Simulation summary

r²SCAN+U run on Mn3Nb6O11 [P-3m1] finished: isochoric heat capacity CV at T = 50 K = 38 J/(mol K), isochoric heat capacity CV at T = 100 K = 144 J/(mol K), isochoric heat capacity CV at T = 200 K = 312 J/(mol K), isochoric heat capacity CV at T = 298 K = 394 J/(mol K), isochoric heat capacity CV at T = 600 K = 468 J/(mol K), isochoric heat capacity CV at T = 1000 K = 488 J/(mol K)
r²SCAN run on half-Heusler lithium zinc arsenide (LiZnAs) finished: isochoric heat capacity CV at T = 50 K = 17.1 J/(mol K), isochoric heat capacity CV at T = 100 K = 40.2 J/(mol K), isochoric heat capacity CV at T = 200 K = 60.9 J/(mol K), isochoric heat capacity CV at T = 298 K = 67.8 J/(mol K), isochoric heat capacity CV at T = 600 K = 72.9 J/(mol K), isochoric heat capacity CV at T = 1000 K = 74.1 J/(mol K)